Ca$_2$NiVO$_6$ in P2$_1$/m, No. 11; r2SCAN+U; total magnetic moment: 1.0 μB/formula unit
PbBiSe$_2$ in R$\bar{3}$m, No. 166; r²SCAN; total magnetic moment: 0.00 μB/formula unit
Ru$_5$Al$_3$ in Cmmm, No. 65; mBEEF; magnetic moment per formula unit: 0.00 μB
Ba$_2$Te$_7$O$_{16}$ in C2, No. 5; PBE0; magnetic moment: 0.00 μB/formula unit
Na5TlFeO4 in #9; PBE+U; magnetic moment per formula unit: 0.00 μB
PbBO2F in P21; r²SCAN; total magnetic moment per formula unit: 0.00 μB
BaTa$_2$O$_6$ in P$\bar{3}$1m, No. 162; HSE06; magnetic moment: 0.00 μB per formula unit
RaSn$_5$ in P6/mmm, No. 191; r²SCAN; magnetic moment: 0.00 μB/formula unit
LiMnMo$_2$O$_8$ in P$\bar{1}$, No. 2; r2SCAN+U; magnetic moment: 0.00 μB/formula unit
Na$_6$LiBa$_2$ in P$\bar{3}$m1, No. 164; r2SCAN+rVV10; net magnetic moment: 0.00 μB/formula unit
HfMo$_2$O$_6$ in P2$_1$, No. 4; r²SCAN; net moment: 0.02 μB/formula unit
BiSc$_2$O$_2$ in I4/mmm, No. 139; r2SCAN+rVV10; total spin moment: 0.00 μB/formula unit
SrMg$_2$O$_3$ in C2/m, No. 12; r²SCAN; net moment: 0.00 μB/formula unit
CsFeSe$_2$ in C2, No. 5; r²SCAN; magnetic moment: 0.00 μB per formula unit
Mg$_2$Sn$_3$O$_8$ in P6$_3$mc, No. 186; r2SCANh; total magnetic moment per formula unit: 0.00 μB
Rh$_6$Ni$_5$Pt$_3$ in Amm2, No. 38; GGA-PBEsol (remark: another spin order may be lower); net moment: 4.92 μB/formula unit